Simulation summary

crystal, space group, functional, result
monoclinic potassium calcium technetium oxide (K3Ca2TcO6), C2/m, DFT-r2SCAN, nearest neighbours (Tc–O) 1.98 Å; nearest neighbours (Ca–O) 2.32 Å; nearest neighbours (K–O) 2.63 Å
tetragonal GeIn2N4Zn, I-42m, an optimally tuned hybrid (PBE-based), tuned share of exact exchange at short range 18.9 %; spread of the Wannier function that it's tuned on 2.14 Å²